{"compound": "strontium cadmium oxide Sr3CdO4", "space_group": "Pm-3m", "system": "gap: own, wavelength: 589, thickness: 500", "method": "DFT-r2SCAN", "calculated blueshift of the optical absorption onset from the electronic band gap [eV]": 0.46, "calculated EP at the smallest direct gap [eV]": 0.48, "refractive index at 589 nm": 2.16, "birefringence at 589 nm": 0.000}
{"compound": "InAlO3", "space_group": "P63/mmc", "system": "gap: G0W0, wavelength: 589, thickness: 500", "method": "an independent-particle absorption spectrum (r2SCAN, shifted to G0W0's gap)", "calculated blueshift of the optical absorption onset from the electronic band gap [eV]": 0.44, "refractive index at 589 nm": 1.82, "birefringence at 589 nm": 0.043}